Computed values

[PBEsol+DMFT] platinum titanium germanide (Pt5TiGe3) (Amm2): electronic specific heat coefficient = 11.295 mJ/(mol K²)
[DFT (r2SCAN)] Mo-Ni-Rh compound MoNiRh2 (Pmmn): energy above hull (E_hull) = 0.0 meV per atom, cohesive energy = 5.50 eV per atom, DOS at EF = 0.71 per eV per atom, γ_band = 6.72 mJ/(mol K²), mass density = 11.27 g cm⁻³